Simulation summary

Task: estimate the r²SCAN result for HfZr4O [C2/c, No. 15].
Answer: unit-cell volume (24 atoms) 473.5 Å³ and volume per atom 19.73 Å³

Q: What does GGA-PBE give for ordered HfTaTe0.5Se0.5 [Pmma, No. 51]?
A: The volume of the conventional unit cell is 286.0 Å³ and the number of atoms in the cell is 12.